Computed values

V2NpO6 (space group C2/m) was studied in HSE, where its calculated least direct gap equals 2.51 eV. Within r2SCAN+U, W3RbCl9 (space group P-3) is found to have a calculated least direct gap of 2.14 eV and a calculated band gap with spin-orbit coupling of 1.92 eV. Within r2SCAN+U, KMo2P3O12 (space group Pbcn) is found to have a calculated least direct gap of 1.65 eV. CaIrO3-type NiNaF3 was studied in HSE, where its calculated least direct gap equals 6.35 eV.